{"compound": "C12H16CoN6O2S2", "space_group": "P-1", "method": "r2SCAN+rVV10", "cobalt 3d occupation number per atom": 7.2, "occupied Co 3d band center relative to the valence band maximum [eV]": -2.02, "carbon 2p occupation number per atom": 2.5, "occupied C 2p band center relative to the valence band maximum [eV]": -5.82, "oxygen 2p occupation number per atom": 5.1, "occupied O 2p band center relative to the valence band maximum [eV]": -5.54}
{"compound": "CaCuZn11", "space_group": "C2/m", "method": "DFT (r2SCAN)", "copper 3d occupation number per atom": 9.8, "occupied Cu 3d band center relative to the Fermi level [eV]": -3.48, "zinc 3d occupation number per atom": 10, "occupied Zn 3d band center relative to the Fermi level [eV]": -7.69}
{"compound": "Na4CePu3S8", "space_group": "R-3m", "method": "DFT (r2SCAN)", "cerium 5d occupation number per atom": 1.8, "cerium 4f occupation number per atom": 1.2, "occupied Ce 4f band center relative to the valence band maximum [eV]": -0.33, "plutonium 6d occupation number per atom": 2.0, "plutonium 5f occupation number per atom": 5.3, "occupied Pu 5f band center relative to the valence band maximum [eV]": -1.09}
{"compound": "NaSr2NpO6", "space_group": "P21/c", "method": "DFT (r2SCAN)", "neptunium 6d occupation number per atom": 1.8, "occupied Np 6d band center relative to the valence band maximum [eV]": -3.07, "neptunium 5f occupation number per atom": 3.5, "occupied Np 5f band center relative to the valence band maximum [eV]": -1.88, "oxygen 2p occupation number per atom": 4.8, "occupied O 2p band center relative to the valence band maximum [eV]": -1.77}
{"compound": "TiV8Mo3", "space_group": "P3m1", "method": "DFT (r2SCAN)", "titanium 3d occupation number per atom": 2.8, "occupied Ti 3d band center relative to the Fermi level [eV]": -1.30, "vanadium 3d occupation number per atom": 4.0, "occupied V 3d band center relative to the Fermi level [eV]": -1.60, "molybdenum 4d occupation number per atom": 5.3, "occupied Mo 4d band center relative to the Fermi level [eV]": -2.05}
{"compound": "BaAg2AuZn", "space_group": "Imm2", "method": "DFT (r2SCAN)", "zinc 3d occupation number per atom": 10, "occupied Zn 3d band center relative to the Fermi level [eV]": -7.50}
{"compound": "MgTi2Ta", "space_group": "P4/mmm", "method": "DFT (r2SCAN)", "titanium 3d occupation number per atom": 3.0, "occupied Ti 3d band center relative to the Fermi level [eV]": -1.08, "tantalum 5d occupation number per atom": 4.3, "occupied Ta 5d band center relative to the Fermi level [eV]": -1.42}
{"compound": "CaCoIr2Ga4", "space_group": "R-3m", "method": "DFT (r2SCAN)", "gallium 4p occupation number per atom": 2.3, "occupied Ga 4p band center relative to the Fermi level [eV]": -3.89}
{"compound": "BaErCuSe3", "space_group": "Cmcm", "method": "r2SCAN+rVV10", "barium 5p occupation number per atom": 6.0, "occupied Ba 5p band center relative to the valence band maximum [eV]": -13.12, "erbium 5d occupation number per atom": 2.0, "copper 3d occupation number per atom": 9.8, "occupied Cu 3d band center relative to the valence band maximum [eV]": -1.91, "selenium 4p occupation number per atom": 5.0}
{"compound": "C8H8Cl2O4S", "space_group": "P-1", "method": "r2SCAN+rVV10", "sulfur 3p occupation number per atom": 4.0, "occupied S 3p band center relative to the valence band maximum [eV]": -1.87, "chlorine 3p occupation number per atom": 5.1, "occupied Cl 3p band center relative to the valence band maximum [eV]": -2.86}
{"compound": "CaPd2Al5", "space_group": "Immm", "method": "DFT (r2SCAN)", "palladium 4d occupation number per atom": 9.4, "occupied Pd 4d band center relative to the Fermi level [eV]": -4.23, "aluminum 3p occupation number per atom": 2.3, "occupied Al 3p band center relative to the Fermi level [eV]": -3.35}
{"compound": "AlSnBrCl4", "space_group": "C2/m", "method": "r2SCAN+rVV10", "aluminum 3p occupation number per atom": 1.4, "tin 5s occupation number per atom": 1.9, "occupied Sn 5s band center relative to the valence band maximum [eV]": -4.47, "tin 5p occupation number per atom": 1.4, "bromine 4p occupation number per atom": 5.3, "occupied Br 4p band center relative to the valence band maximum [eV]": -1.72}
{"compound": "Ho3Au3Sb4", "space_group": "I-43d", "method": "DFT (r2SCAN)", "holmium 5d occupation number per atom": 2.1, "occupied Ho 5d band center relative to the valence band maximum [eV]": -2.66, "gold 5d occupation number per atom": 9.6, "occupied Au 5d band center relative to the valence band maximum [eV]": -5.29, "antimony 5s occupation number per atom": 1.6, "occupied Sb 5s band center relative to the valence band maximum [eV]": -9.25}
{"compound": "Gd2Fe17C3", "space_group": "R-3m", "method": "DFT (r2SCAN)", "carbon 2p occupation number per atom": 3.4, "occupied C 2p band center relative to the Fermi level [eV]": -4.51}
{"compound": "La3YbCu2O8", "space_group": "P4mm", "method": "r2SCAN+U", "lanthanum 5d occupation number per atom": 1.2, "occupied La 5d band center relative to the valence band maximum [eV]": -2.31, "lanthanum 4f occupation number per atom": 0.2, "occupied La 4f band center relative to the valence band maximum [eV]": -1.28, "ytterbium 5d occupation number per atom": 1.1, "occupied Yb 5d band center relative to the valence band maximum [eV]": -2.49}
{"compound": "C10H10N4PtS4", "space_group": "P-1", "method": "r2SCAN+rVV10", "platinum 5d occupation number per atom": 8.6, "occupied Pt 5d band center relative to the valence band maximum [eV]": -3.22, "carbon 2p occupation number per atom": 2.5, "occupied C 2p band center relative to the valence band maximum [eV]": -6.70, "nitrogen 2p occupation number per atom": 3.2, "occupied N 2p band center relative to the valence band maximum [eV]": -5.49}
{"compound": "LaSe2F", "space_group": "P-1", "method": "DFT (r2SCAN)", "lanthanum 5d occupation number per atom": 1.3, "occupied La 5d band center relative to the valence band maximum [eV]": -3.44, "lanthanum 4f occupation number per atom": 0.2, "occupied La 4f band center relative to the valence band maximum [eV]": -2.87, "selenium 4p occupation number per atom": 4.3, "occupied Se 4p band center relative to the valence band maximum [eV]": -2.27}
{"compound": "GdRu4Sn6", "space_group": "I-42m", "method": "DFT (r2SCAN)", "tin 5s occupation number per atom": 1.4, "occupied Sn 5s band center relative to the Fermi level [eV]": -7.22, "tin 5p occupation number per atom": 2.5, "occupied Sn 5p band center relative to the Fermi level [eV]": -2.77}
{"compound": "Y3RuSn2", "space_group": "Pnma", "method": "DFT (r2SCAN)", "tin 5p occupation number per atom": 3.1, "occupied Sn 5p band center relative to the Fermi level [eV]": -2.09}
{"compound": "Fe6CoSi", "space_group": "P4/mmm", "method": "DFT (r2SCAN)", "iron 3d occupation number per atom": 6.8, "occupied Fe 3d band center relative to the Fermi level [eV]": -2.65, "cobalt 3d occupation number per atom": 7.7, "occupied Co 3d band center relative to the Fermi level [eV]": -2.88, "silicon 3p occupation number per atom": 3.3, "occupied Si 3p band center relative to the Fermi level [eV]": -4.64}
{"compound": "Sc2Ag2Ga3", "space_group": "Cmcm", "method": "DFT (r2SCAN)", "gallium 4p occupation number per atom": 2.6, "occupied Ga 4p band center relative to the Fermi level [eV]": -2.75}
{"compound": "H-form P4O10", "method": "r2SCAN+rVV10", "phosphorus 3p occupation number per atom": 1.2, "occupied P 3p band center relative to the valence band maximum [eV]": -5.53, "oxygen 2p occupation number per atom": 4.9, "occupied O 2p band center relative to the valence band maximum [eV]": -2.64}
{"compound": "C15H18O3S", "space_group": "P21", "method": "r2SCAN+rVV10", "sulfur 3p occupation number per atom": 1.7, "occupied S 3p band center relative to the valence band maximum [eV]": -6.95}
{"compound": "LiYPt2Ga2", "space_group": "P-3m1", "method": "DFT (r2SCAN)", "gallium 4p occupation number per atom": 2.3, "occupied Ga 4p band center relative to the Fermi level [eV]": -3.30}
{"compound": "Zr2RhIn", "space_group": "P4/mmm", "method": "DFT (r2SCAN)", "zirconium 4d occupation number per atom": 3.0, "occupied Zr 4d band center relative to the Fermi level [eV]": -2.06, "rhodium 4d occupation number per atom": 8.2, "occupied Rh 4d band center relative to the Fermi level [eV]": -3.05, "indium 5s occupation number per atom": 1.1, "occupied In 5s band center relative to the Fermi level [eV]": -5.97}
{"compound": "Na3AlSb2", "space_group": "Ibam", "method": "r2SCAN+rVV10", "aluminum 3p occupation number per atom": 2.0, "antimony 5s occupation number per atom": 1.6, "occupied Sb 5s band center relative to the valence band maximum [eV]": -8.40, "antimony 5p occupation number per atom": 4.2, "occupied Sb 5p band center relative to the valence band maximum [eV]": -1.51}
{"compound": "MnNi3Ga", "space_group": "C2/c", "method": "DFT (r2SCAN)", "gallium 4p occupation number per atom": 2.8, "occupied Ga 4p band center relative to the Fermi level [eV]": -4.09}
{"compound": "CuScGeTe3", "space_group": "Cmcm", "method": "r2SCAN+rVV10", "germanium 4p occupation number per atom": 2.1, "tellurium 5s occupation number per atom": 1.8, "occupied Te 5s band center relative to the Fermi level [eV]": -11.48, "tellurium 5p occupation number per atom": 4.5, "occupied Te 5p band center relative to the Fermi level [eV]": -3.01}
{"compound": "C11H14Cl2N2Sn", "space_group": "P-1", "method": "r2SCAN+rVV10", "tin 5p occupation number per atom": 1.4, "occupied Sn 5p band center relative to the valence band maximum [eV]": -3.32, "carbon 2p occupation number per atom": 2.9, "occupied C 2p band center relative to the valence band maximum [eV]": -4.41, "chlorine 3p occupation number per atom": 5.6, "occupied Cl 3p band center relative to the valence band maximum [eV]": -1.23}
{"compound": "Nb3O", "space_group": "R-3c", "method": "DFT (r2SCAN)", "niobium 4d occupation number per atom": 4.0, "occupied Nb 4d band center relative to the Fermi level [eV]": -2.25, "oxygen 2p occupation number per atom": 4.8, "occupied O 2p band center relative to the Fermi level [eV]": -8.36}
{"compound": "Rb2LaAcSe4", "space_group": "P2/m", "method": "r2SCAN+rVV10", "rubidium 4p occupation number per atom": 6.0, "occupied Rb 4p band center relative to the valence band maximum [eV]": -9.99, "lanthanum 5d occupation number per atom": 1.7, "lanthanum 4f occupation number per atom": 0.2, "occupied La 4f band center relative to the valence band maximum [eV]": -0.51, "actinium 6d occupation number per atom": 1.8}
{"compound": "Rb2NaCmF6", "space_group": "I4/m", "method": "DFT (r2SCAN)", "rubidium 4p occupation number per atom": 6.0, "occupied Rb 4p band center relative to the valence band maximum [eV]": -9.56, "per-atom curium 6d orbital population (occupied states)": 1.0, "occupied Cm 6d band center relative to the VBM [eV]": -3.86, "per-atom curium 5f orbital population (occupied states)": 7.1, "occupied Cm 5f band center relative to the VBM [eV]": -0.42}